First-principles data

## amorphous-SiO2/mostly crystalline HfO2 interface with a layer of actinium oxide
r2SCAN results
remark: a learned potential made the glass
threshold voltage shift: -0.705 V
increase in stack thickness: 3.351 Å
excess energy per cation over the crystalline oxide: -0.646 eV